Zr₂HfMg₂ (I4/mmm) by r2SCAN → energy above the hull (EAH) 0.0 meV atom⁻¹, crystal binding energy relative to isolated atoms 4.26 eV atom⁻¹, total density of states (TDOS) at EF 0.69 per eV per atom, γ_band 8.20 mJ/(mol K²), theoretical density 5.99 g/cm3, E_form (SOC) -0.025 eV atom⁻¹